Calculations on Ag2HgSiSe4 [I-42m] with QSGW with the vertex yield a quasiparticle band gap from QSGW including vertex corrections of 1.20 eV and a lowest direct QP bandgap (QSGW incl. vertex correction) of 1.28 eV.

Calculations on P63/mmc V2AlC(0001) on P63/mmc WSe2(0001) with r²SCAN+rVV10 (remark: this method failed a lab check: work of separation) yield a work of separation of 1.51 J m-2.

With r²SCAN, we obtain for the Y 3d core level of Sr3YRhO6 [R-3c] (reference: yttrium, in space group 194) a binding energy relative to the valence band maximum of 155.53 eV, a XPS chemical shift of -0.27 eV, an initial-state BE shift of -2.40 eV and a screening contribution to the core-level shift of 2.13 eV.

Calculations on Hf2CP [R-3m] with r²SCAN yield an absorption cross section per unit volume of a small sphere in water from 400 to 700 nm of 13 μm²/μm³ and an absorption cross section per unit volume of a small sphere in water from 700 to 1350 nm of 9.5 μm²/μm³.

Calculations on TlSb [C2/m] with r²SCAN+rVV10 yield a nearest-neighbour spacing d(Sb–Sb) of 2.90 angstrom and a minimum thallium–antimony bond distance d_min of 3.34 angstrom.

Calculations on Cu2SnTe2 [C2/c] with r²SCAN+rVV10 yield a m* of holes at 8° from the c-axis of 0.048 m₀, an effective hole mass along a direction tilted 8° from the normal to the b–c plane of 0.31 m₀ and an effective hole mass parallel to b of 0.73 m₀.

In the lab, PdS (P42/m) shows a band gap of 1.6 eV (approximate, n-type). Calculations on palladium sulfide [P63/mmc] with HSE06 yield a calculated energy band gap of 0.00 eV.

With PBEsol, we obtain for La4CoSn [C2/m] a bulk modulus B of 43 GPa.

With r²SCAN, we obtain for 193Ir Mössbauer spectroscopy of MoRh4Ir [Cmmm] an Ir Mössbauer isomer shift with respect to iridium metal of 1.11 mm/s.

With r²SCAN+rVV10, we obtain for CrTeSe4 [P2/m] an absolute value of the spin moment μS at the Cr site (SOC included) of 2.73 Bohr magnetons, an absolute value of the spin moment μS at the Se site (SOC included) of 0.15 Bohr magnetons and a total spin moment M_spin with spin–orbit coupling (SOC) of 2.19 μB per formula unit.

Calculations on MnGa3 [P42/mnm] with r²SCAN yield a bulk modulus B of 81 GPa.

Calculations on Cl migration by the vacancy mechanism in Al2O3 [C2/m] (θ-phase, on O's site, paired with a vacancy of O, charge +1) with r²SCAN (remark: At the highest saddle the closed shell isn't the lowest electronic state) yield a [0 1 0] migration barrier of 4.58 eV, an energy at the top of the highest solute-atom jump of 3.59 eV, a two-dimensional migration barrier ΔEm in the (0 0 1) plane (upper limit) of 5.32 eV and an upper bound to the energy barrier for migration in three dimensions of 5.49 eV.

With r²SCAN+rVV10, we obtain for the (01-12) surface plane of Ra2As [P-3m1] an E_surf of 0.33 J m-2.

Calculations on Al(001) on Li-ended LiAlO2(101) (γ-LiAlO2 structure) with r²SCAN+rVV10 (remark: this method failed a lab check: a work of adhesion's change between two substrates) yield a work of separation of 0.78 J m-2, a work of adhesion (capped at twice the metal surface energy) of 0.78 J m-2 and a Young's contact angle of 110 deg.

Calculations on the (021) surface plane of BaVN2 [Cmce] (top layer Ba, then N) with r²SCAN yield a directionally averaged tensile surface stress of -0.2 N/m.

With r²SCAN+U, we obtain for Tl3CdMn2F9 [P-3m1] a minimum manganese–fluorine bond distance d_min of 2.11 angstrom, a minimum cadmium–fluorine bond distance d_min of 2.22 angstrom and a minimum thallium–fluorine bond distance d_min of 3.02 angstrom.